Computed values

When In2GeSe (I-42d) (temperature: 300) is calculated with HSE06, the lattice thermal conductivity in its best direction at 300 K by the Boltzmann equation in HSE06 is 5.87 W/(m K), the mean lattice thermal conductivity with one isotope of each element at 300 K by the Boltzmann equation in HSE06 is 5.81 W/(m K), the share of the heat-carrying phonons' scattering that is by four-phonon collisions at 300 K by the Boltzmann equation in HSE06 is 16.0 %, the free path beyond which half of the heat is carried at 300 K by the Boltzmann equation in HSE06 is 109.7 nm, the lattice thermal conductivity along a at 300 K by the Boltzmann equation in HSE06 is 5.87 W/(m K) and the lattice thermal conductivity along b at 300 K by the Boltzmann equation in HSE06 is 5.87 W/(m K).